First-principles data

When O6SbYZn2 in R3, No. 146 is calculated with r2SCAN, the total (electronic + ionic) dielectric constant is 20.9.
When AgAsSe2 in R-3m, No. 166 is calculated with HSE06 + spin-orbit coupling, the intrinsic σ/τ at 300 K is 0.0041 ×10¹⁸ per Ω m s, the intrinsic σ/τ at 600 K is 0.56 ×10¹⁸ per Ω m s and the intrinsic σ/τ at 900 K is 3.9 ×10¹⁸ per Ω m s.